When NiCu$_{4}$Al$_{5}$ (C2/m, No. 12) is calculated with r²SCAN, the color coordinate L* is 75, the CIE a* is 1, the CIELAB b* is -8 and the CIELAB chroma C* is 8.
When Ti$_{3}$CSe$_{3}$ (P2$_{1}$/m, No. 11) is calculated with r²SCAN, the incompressibility is 64 GPa.